With MS1, we obtain for tetragonal In₂Rh (P4/mmm) a unit cell volume (Z = 1) of 62.97 Å³.

Calculations on YRh4B4 (P42/nmc) with DFT (r2SCAN) yield a conventional cell volume (18 atoms) of 209.0 Å³.

With DFT (r2SCAN), we obtain for tetragonal Na₃PO₄ (I4̄2m) a cell volume V (16 atoms) of 215.8 Å³ and a volume per atom of 13.49 Å³.

With r2SCAN0, we obtain for tetragonal Bi₂O₂Se (I4/mmm) a cell volume V of 182.0 Å³, a number of atoms in the cell of 10 and a volume per atom of 18.20 Å³.

With r2SCAN+D4+SOC, we obtain for orthorhombic MgN₆ (Fddd) (remark: doubtful: it relaxed to a cell whose proportions differ from the given one's by over 8%) a volume of the unit cell (56 atoms) of 885.6 Å³.

Calculations on rhombohedral Tl₂SrSb₂ (R3̄m) with PET-OMat-S (machine-learned potential) yield a volume of the unit cell (hexagonal axes, Z = 3) of 554.7 Å³.

With PET-OMat-S (machine-learned potential), we obtain for rhombohedral WNbLiO₆ (R3) a cell volume (hexagonal axes) of 330.1 Å³ and a number of formula units Z of 3.

With DFT (PBEsol), we obtain for tetragonal BiTaZr₂ (P4/mmm) a unit cell volume of 85.10 Å³ and a number of formula units Z of 1.

Calculations on monoclinic TlRbSb₂S₄ (C2) with SG4 yield a cell volume V (16 atoms) of 475.8 Å³.

With PET-OMat-S (machine-learned potential), we obtain for AlGaP2 (P3m1) a cell volume V (4 atoms) of 83.58 Å³ and a volume per atom of 20.89 Å³.

With DFT (LDA), we obtain for trigonal ReMoS₂Se₂ (P3m1) a conventional cell volume (6 atoms) of 106.7 Å³.

Calculations on tetragonal Ni₄Pt₄Mg (I4/mmm) with DFT (PBEsol) yield a cell volume of 235.0 Å³ and a number of atoms in the cell of 18.